Computed values

At the hybrid DFT (HSE06) level, MgHfRuRh [F-43m] shows a conventional cell volume of 252.3 Å³ and a number of atoms in the cell of 16. At the DFT-PBEsol level, Li2AgSn2 [I41/amd] shows a cell volume of 410.2 Å³ and a number of formula units Z of 4. At the r²SCAN+rVV10 level, Pt4Ge3SiTe4 [R3] shows a volume of the unit cell (hexagonal axes) of 731.9 Å³, a number of formula units Z of 3 and a volume per atom of 20.33 Å³. At the DFT (r2SCAN) level, hexagonal Na3P [P63/mmc] shows a cell volume of 183.4 Å³ and a number of formula units Z of 2. According to PET-OMAD-S (machine-learned potential), Mg2Hg3S5 [I-4m2] has a volume of the conventional unit cell of 482.0 Å³ and a number of formula units Z of 2. At the DFT (r2SCAN) level, half-Heusler LiZnAs [F-43m] shows a cell volume V (Z = 4) of 205.9 Å³ and a volume per atom of 17.16 Å³. According to DFT-PBE, Fe4HfMnO8 [F-43m] (remark: not the ground state) has a cell volume of 654.0 Å³ and a number of atoms in the cell of 56. At the PBE+D3(BJ) level, TiSnS4 [P-3m1] shows a volume of the conventional unit cell of 122.6 Å³ and a number of atoms in the cell of 6. According to rVV10, GaCl [C2/m] has a cell volume V (8 atoms) of 218.8 Å³. According to r²SCAN+rVV10, FrBr [Fm-3m] has a conventional cell volume of 400.2 Å³ and a number of atoms in the cell of 8. According to DFT-PBEsol, BaCu2Se2 [I4/mmm] has a unit cell volume (10 atoms) of 206.0 Å³. At the DFT (r2SCAN) level, Sc2Pt3Si5 [Ibam] shows a volume of the conventional unit cell of 648.0 Å³ and a number of atoms in the cell of 40. At the r²SCAN+rVV10 level, IrNb9Se20 [P-1] shows a volume of the conventional unit cell of 661.8 Å³, a number of formula units Z of 1 and a volume per atom of 22.06 Å³. According to DFT (r2SCAN), antifluorite Li2Te has a unit-cell volume (12 atoms) of 276.4 Å³. At the PET-OMAD-S (machine-learned potential) level, SnCSi6 [P-42m] shows a volume of the conventional unit cell (Z = 1) of 148.2 Å³. According to MACE-MPA-0 (machine-learned potential), GaAlP2 [P3m1] has a cell volume of 83.76 Å³ and a number of formula units Z of 1.